Calculated properties

At the r²SCAN+U level, CuO₂Rb₃ [P4₁2₁2] shows a total spin moment of 0.00 μB/formula unit.